r²SCAN + spin-orbit coupling gives RbKIn2I4 (P2/m) a SOC-induced valence-band spin splitting of 0.00 meV, a valence-band spin-splitting strength α_v of 0.00 eV Å, a spin splitting Δ_CB of 0.00 meV and a spin-splitting strength α in the conduction band of 0.00 eV Å.

r2SCAN gives tetragonal Cu2YLaO2Te2 (#99) a distance to the convex hull of 38 meV per atom, a cohesive energy E_c of 5.30 eV/atom, a density ρ of 6.82 g cm⁻³ and a spin-orbit-corrected formation energy per atom of -2.033 eV/atom.

derived from HSE06, and from the study of self-trapping (r²SCAN+rVV10, with the carrier's self-interaction removed), with any spin-orbit correction predicts that rhombohedral Rb2HI (#166) has a computed band gap (including any spin-orbit correction) minus the self-trapped hole level depth of 0.61 eV.

r2SCAN gives monoclinic Cu2Mg3La2 (#12) (remark: metallic, and in good metals electrons carry most of the heat) a ratio of bulk modulus to shear modulus of 2.34, a longitudinal wave velocity of 4.00 km s⁻¹, a sound velocity v_T (shear mode) of 2.09 km s⁻¹, an average sound velocity of 2.34 km s⁻¹, a θ_D of 242 K and a lower limit of lattice thermal conductivity of 0.55 W/(m K).